Calculated properties

SOGGA predicts that HfTiMoCu [Imm2] has a cell volume V (Z = 2) of 125.5 Å³.

SevenNet-l3i5 (machine-learned potential) predicts that tetragonal PbAl2SnO6 [P4/mmm] has a conventional cell volume of 107.8 Å³, a number of formula units Z of 1 and a volume per atom of 10.78 Å³.

r2SCAN+rVV10 predicts that monoclinic KS9 [P2_1] has a unit cell volume (Z = 4) of 1113 Å³ and a volume per atom of 27.83 Å³.

PBEsol predicts that K2GeBr4 [C2/m] has a unit cell volume (14 atoms) of 433.7 Å³.